Calculated properties

With HSE06, we obtain for CuDyTl2Te3 (R3m) (remark: 4f levels left out) a calculated band gap E_g of 0.58 eV.
Calculations on a 2D sheet of HfSSe (bilayer, 0° twist, S atop Hf) with PBE0@PBE yield a calculated band gap E_g of 2.01 eV.
With r2SCAN, we obtain for roquesite (copper indium disulfide) a calculated band gap E_g of 0.36 eV. Measurements on it find a band gap of 1.53 eV (bulk).
Calculations on FeS2O6F2 (P-1) with r²SCAN+U yield a calculated band gap E_g of 3.42 eV.
With r²SCANh, we obtain for Na2TiTeO6 (P21/c) a calculated band gap E_g of 3.50 eV.
With r²SCAN0, we obtain for AlAgCs2F6 (Fm-3m) a calculated band gap E_g of 6.91 eV.
With HSE06, we obtain for PbCs2O3 (Cmcm) a calculated band gap E_g of 2.92 eV.
Calculations on HgNa2O2 (I4/mmm) (-4.5% (001) biaxial strain) with PBE+D3 yield a calculated band gap E_g of 1.58 eV.
With HSE06, we obtain for Hf2BiCsO6 (R3m) a calculated band gap E_g of 4.79 eV.
With LDA, we obtain for AgTi2 (I4/mmm) a calculated band gap E_g of 0.00 eV.
With PBE, we obtain for ordered CoZnGa0.5Al1.5 (C2/m) a calculated band gap E_g of 0.00 eV.
Calculations on Sr4Te3O (Pm-3m) with HSE06@PBE yield a calculated band gap E_g of 2.70 eV.